Computed values

Crystal, Space group, Functional, Result
GeS2 (germanium disulfide), P63mc, r²SCAN+D3(BJ), unit cell volume 118.4 Å³; number of atoms in the cell 6
HfSnPtSe6, P3m1, r²SCAN+D3(BJ), conventional cell volume 218.4 Å³; number of formula units Z 1; volume per atom 24.27 Å³
TaCo, Pm-3m, WC, volume of the conventional unit cell 28.16 Å³; number of atoms in the cell 2; volume per atom 14.08 Å³
NbSn2S3Te2Se, Cm, rVV10, conventional cell volume 503.9 Å³; number of formula units Z 2; volume per atom 27.99 Å³